| Compound | Space group | Theory | Result |
|---|---|---|---|
| Co1 Sb1 V1 | F-43m, No. 216 | r2SCAN | mean atomic volume 16.4 Å3/atom |
| Ba2 Pd1 Pt1 | P2_1/m, No. 11 | r2SCAN | formation energy -0.73 eV atom⁻¹ |